Computed values

At the DFT-r2SCAN level, interstitial C in ScNi4In in F-43m shows a binding energy of an extra carbon atom to the host lattice of -1.97 eV, a volume occupied by a single inserted C atom of 15.1 Å^3 and a net cell magnetic moment change ΔM for one added C atom of 0.00 Bohr magnetons.